Calculated properties

monoclinic Zn3Tl2F8 (space group C2/m) was studied in r2SCAN, where its unit cell volume (Z = 2) equals 423.0 Å³.
Within r²SCAN+U, triclinic Ni3Na2O5 (space group P-1) is found to have a conventional cell volume (Z = 2) of 191.6 Å³ and a volume per atom of 9.580 Å³.
Within r2SCAN, monoclinic Zn4Ca3Ge2 (space group C2/m) is found to have a unit cell volume (Z = 2) of 383.9 Å³ and a volume per atom of 21.33 Å³.
tetragonal AgCuZr (space group I4mm) was studied in r2SCAN, where its cell volume V (Z = 2) equals 102.4 Å³.
Within PET-MAD-S 1.6 (machine-learned potential), rhombohedral GaAl4N5 (space group R-3m) is found to have a cell volume V (hexagonal axes) of 254.0 Å³ and a number of formula units Z of 3.
monoclinic Rb2GeOSeS (space group C2/m) was studied in r²SCAN+rVV10, where its unit cell volume equals 677.0 Å³ and its number of formula units Z equals 4.
tetragonal ZnCoPb2Se4 (space group P4/mmm) was studied in PBEsol, where its cell volume V (Z = 1) equals 219.7 Å³ and its volume per atom equals 27.46 Å³.
Within r2SCAN, orthorhombic Ga5Pd2Ca (space group Immm) is found to have a unit cell volume of 288.3 Å³ and a number of formula units Z of 2.
rhombohedral Ca2N (space group R-3m) was studied in rVV10, where its volume of the conventional unit cell (hexagonal axes, Z = 3) equals 214.2 Å³.
Within LDA, tetragonal ZnPdY4 (space group P4/mmm) is found to have a conventional cell volume of 143.6 Å³ and a number of formula units Z of 1.
trigonal ordered CdS0.75Se0.25 (space group P3m1) was studied in PBEsol, where its cell volume V (8 atoms) equals 205.1 Å³ and its volume per atom equals 25.64 Å³.
6H-ZnS was studied in PBE, where its volume of the unit cell equals 241.9 Å³, its number of atoms in the cell equals 12 and its volume per atom equals 20.16 Å³.
rhombohedral BiTmO3 (space group R3c) was studied in PBE0, where its cell volume (hexagonal axes) equals 470.7 Å³ and its number of atoms in the cell equals 30.
Within r²SCANh, triclinic PbBi3Ge5O18As (space group P1) is found to have a volume of the unit cell (56 atoms) of 852.9 Å³.
Within r2SCAN, hexagonal SnPtSc (space group P-62c) is found to have a unit cell volume of 350.5 Å³ and a number of atoms in the cell of 18.
hexagonal Pb2W (space group P6_222) was studied in r2SCAN, where its unit cell volume equals 199.7 Å³, its number of atoms in the cell equals 9 and its volume per atom equals 22.18 Å³.
Within HSE06, rhombohedral AlGa4As3Sb2 (space group R3m) is found to have a unit cell volume (hexagonal axes) of 758.2 Å³ and a number of formula units Z of 3.
CoPtNiAl3 (space group P4mm) was studied in vdW-DF3-opt2, where its conventional cell volume equals 75.40 Å³ and its number of formula units Z equals 1.
Zr4FePt (space group P4/mcc) was studied in r2SCAN, where its volume of the unit cell equals 237.0 Å³ and its number of formula units Z equals 2.
Within PET-MAD-S 1.6 (machine-learned potential), tetragonal Mg3YCa2 (space group P4/mmm) is found to have a conventional cell volume of 181.7 Å³, a number of atoms in the cell of 6 and a volume per atom of 30.29 Å³.
Within MACE-MPA-0 (machine-learned potential), monoclinic In2Rb2As2O (space group C2/m) is found to have a unit cell volume of 393.8 Å³, a number of atoms in the cell of 14 and a volume per atom of 28.13 Å³.
La6Al2O (space group Fm-3m) was studied in PBEsol, where its conventional cell volume (36 atoms) equals 976.4 Å³ and its volume per atom equals 27.12 Å³.
Ti7Ge (space group Pmmn) was studied in r2SCAN, where its unit cell volume equals 797.8 Å³ and its number of formula units Z equals 6.
orthorhombic HfPbO3 (space group Pnma) was studied in WC, where its cell volume V equals 275.6 Å³ and its number of atoms in the cell equals 20.
Within r²SCAN+D3(BJ), rhombohedral HgSnSe2 (space group R3m) is found to have a cell volume (hexagonal axes, Z = 3) of 361.4 Å³.
Within r2SCAN, SnSi4Ge11 (space group Pm) is found to have a volume of the unit cell of 363.6 Å³ and a number of formula units Z of 1.
Within MACE-MPA-0 (machine-learned potential), monoclinic Al5InPAs5 (space group Cm) is found to have a unit cell volume of 569.7 Å³ and a number of formula units Z of 2.
Within r²SCAN+rVV10, rhombohedral YHIBr (space group R3m) is found to have a volume of the conventional unit cell (hexagonal axes) of 292.0 Å³ and a number of atoms in the cell of 12.
Within r²SCAN+D3(BJ), HfZr2S3Se3 (space group Cm) is found to have a unit cell volume of 432.9 Å³ and a number of formula units Z of 2.
tetragonal Ge2W (space group I4/mmm) was studied in rMS-RPBEl, where its conventional cell volume (Z = 2) equals 90.37 Å³.
Within optB86b-vdW, WCl4 (space group C2/m) is found to have a cell volume V (20 atoms) of 461.4 Å³.
C8H18N2Se4 (space group C2/m) was studied in rVV10, where its unit cell volume equals 750.7 Å³ and its number of atoms in the cell equals 64.